formula  symmetry  case  functional  remark  result  experimental value
ZnP  Pbca  electrons  HSE06+SOC  -  Seebeck coefficient at 300 K (doping 1e+18 per cm³) -528 μV/K; Seebeck coefficient at 300 K (doping 1e+19 per cm³) -333 μV/K; Seebeck coefficient at 300 K (doping 1e+20 per cm³) -153 μV/K; Seebeck coefficient at 300 K (doping 1e+21 per cm³) -40 μV/K  -
Y$_{2}$TaRuSi$_{2}$  P$\bar{4}$m2, tetragonal  -  r2SCAN  -  states at the Fermi level 0.55 per eV per atom  -
orthorhombic ZnTa$_{2}$O$_{6}$  -  -  HSE06  -  electronic permittivity 4.66; refractive index 2.16; birefringence 0.057; reflectance below the gap 0.135; electronic polarisability 13.4 Å³ per formula unit  -
HfTiCuAu  P4mm  -  r2SCAN  -  volume 17 Å³/atom  -
YAg2SbS4  P2/m  -  r2SCAN+SOC  The undoped crystal's own electrons and holes change the coefficient by 10 μV/K or more up to 10¹⁸ per cm³ at 600 K and up to 10¹⁹ at 900 K, and the second set's often at heavier doping and lower temperature too. Those values hang on the gap, and on giving electrons and holes the same relaxation time. r2SCAN usually makes a gap too narrow. HSE06 gives these bands a gap of 0.79 eV  undoped Seebeck coefficient (300 K) 51 μV/K; undoped Seebeck coefficient (600 K) 27 μV/K; undoped Seebeck coefficient (900 K) 7 μV/K  -
Ca3Au2In9  Immm  -  r2SCAN  -  colour CIELAB (L*) 85; colour CIELAB (a*) 0.00; colour CIELAB (b*) -1; colour CIELAB (C*) 1  -
Sr$_{3}$Ga$_{4}$O$_{9}$  P$\bar{1}$, triclinic  O vacancy, crystallographic site 2i, (x, y, z) = (0.3, 0.64, 0.91)  DD-RSH-CAM  further charges may be stable  transition level above valence band (+2/0) 4.13 eV; transition level below conduction band (+2/0) 2.62 eV  -
(100)-oriented LaZnNiGe$_{2}$ surface  I$\bar{4}$m2, tetragonal  film thickness 8.3 Å  r2SCAN  -  mean distance to the nearest neighbour 2.538 Å; distance between the film's outermost nuclei 6.976 Å; shortest distance between two atoms 2.366 Å  -
ZrRuI$_{6}$  P31m, trigonal  at 600 kelvin  r2SCAN+rVV10  -  median free path (heat carriers) 9.6 nm; median speed (heat carriers) 1.5 km/s; median lifetime (heat carriers) 5.4 ps  -
K$_{3}$NiH$_{4}$Cl  P4/nmm, tetragonal  temperature: 300  Boltzmann equation in PET-MAD, on a structure that the potential relaxed and DFT didn't  -  share of the lattice thermal conductivity that is tunnelling between modes at 300 K by the Boltzmann equation in a learned potential 18.00 %; share of the heat-carrying phonons' scattering that is by four-phonon collisions at 300 K by the Boltzmann equation in a learned potential 17.0 %; free path beyond which half of the heat is carried at 300 K by the Boltzmann equation in a learned potential 6.3 nm; lattice thermal conductivity along a at 300 K by the Boltzmann equation in a learned potential 1.48 W/(m K); lattice thermal conductivity along b at 300 K by the Boltzmann equation in a learned potential 1.48 W/(m K); lattice thermal conductivity along c at 300 K by the Boltzmann equation in a learned potential 1.13 W/(m K)  -
TaW$_{6}$Mo  P4/mmm, tetragonal  -  r2SCAN  -  absorption of a small sphere in water (400 to 700 nm) 11 μm²/μm³; absorption of a small sphere in water (700 to 1350 nm) 4.6 μm²/μm³  -
ScPd$_{2}$Ga$_{4}$  R$\bar{3}$m, rhombohedral  -  HSE12s  -  volume 17 Å³/atom  -
glassy GeSbTeSe (atomic ratio Ge:Sb:Te:Se = 36:16:31:17)  -  -  r2SCAN+rVV10  a learned potential made the glass  harmonic heat capacity (500 K) 0.250 J/(g K); harmonic heat capacity (600 K) 0.251 J/(g K)  -
chalcopyrite AgGaS$_{2}$  -  -  HSE06+D3  -  formation energy -0.6 eV/atom  formation enthalpy = -302.8 kJ/mol (298 K, EMF)
antiperovskite Ti3TlN  -  -  r2SCAN  -  net magnetic moment 0.0 μB/atom  -
SrAu$_{2}$Sb  Cmcm, orthorhombic  -  r2SCAN  -  reflectance (450 nm) 55 %; reflectance (550 nm) 49 %; reflectance (633 nm) 47 %; reflectance (650 nm) 47 %  -